We ran MACE-MPA-0 (machine-learned potential) on the tantalum niobium carbide Ta$_2$NbC$_3$ in Immm and found that its conventional cell volume (Z = 2) is 135.3 Å³.

When C10H6CuN4NiS4 in P42/mmc is calculated with r2SCAN+rVV10, the cell volume V is 740.0 Å³, the number of formula units Z is 2 and the volume per atom is 14.23 Å³.